First-principles data

DFT (r2SCAN) run on NbFeAl (Amm2) finished: DOS(EF) = 0.57 per eV per atom
DFT (r2SCAN) run on orthorhombic ScPdZn2 (Cmcm) finished: size of the Pd NMR quadrupolar coupling CQ = 153 MHz, highest Pd NQR frequency = 44.6 MHz, electric field gradient Vzz at Zn = -2.79 ×10²¹ V/m², asymmetry parameter of the electric field gradient at Zn = 0.86, size of the Zn NMR quadrupolar coupling CQ = 8.22 MHz, highest Zn NQR frequency = 2.22 MHz
hybrid DFT (HSE06) run on tetragonal Sr3CaCu2 (P4/mmm) finished: lowest Γ-point phonon frequency excluding acoustic modes (imaginary reported as negative) = 38.75 cm^-1
r2SCAN with HSE06 band edges run on tetragonal InAlP2 (I-42d), aluminum vacancy finished: zero-phonon line energy E_ZPL for capture of a hole by the defect with charge -3 = 1.60 eV, relaxation energy for hole capture in charge state -3 = 0.16 eV, average vibrational quantum for hole capture by a center of charge -3 = 27 meV, Eem (radiative h⁺ capture, initial charge -3) = 1.44 eV